Calculated properties

OsAcNa2O6 (space group P21/c) | r2SCAN meta-GGA | E_above_hull: 63 meV per atom | cohesive energy Ec: 5.06 eV atom⁻¹ | density of states at the Fermi energy: 0.32 per eV per atom | γ_band: 7.6 mJ/(mol K²) | mass density: 6.69 g/cm3 | heat of formation with spin-orbit effects included: -1.976 eV atom⁻¹
ZnRh4Sr2Sb3 (space group P-4m2) | r2SCAN meta-GGA | E_above_hull: 2 meV per atom | cohesive energy Ec: 4.19 eV atom⁻¹ | density of states at the Fermi energy: 0.66 per eV per atom | γ_band: 15.5 mJ/(mol K²) | mass density: 7.99 g/cm3 | heat of formation with spin-orbit effects included: -0.743 eV atom⁻¹
Mn2CrAsN (space group I-42m) | r2SCAN meta-GGA | E_above_hull: 105 meV per atom | cohesive energy Ec: 3.98 eV atom⁻¹ | density of states at the Fermi energy: 0.32 per eV per atom | γ_band: 3.80 mJ/(mol K²) | mass density: 6.25 g/cm3
CoCu3S4 (space group P-43m) | r2SCAN meta-GGA | E_above_hull: 107 meV per atom | cohesive energy Ec: 3.80 eV atom⁻¹ | density of states at the Fermi energy: 0.43 per eV per atom | γ_band: 8.16 mJ/(mol K²) | mass density: 4.27 g/cm3